Simulation summary

YMoO3 (Pnma) by r²SCAN+U, quasi-harmonic to first order => mean linear thermal expansivity α (r2SCAN+U, T = 300 K) 7.0 10⁻⁶/K, average linear CTE (300–1000 K, r2SCAN+U) 8.1 10⁻⁶/K, thermodynamic Grüneisen parameter at 300 K from r2SCAN with a Hubbard U correction 1.40, αK_T at 300 K from r²SCAN+U 3.71 MPa/K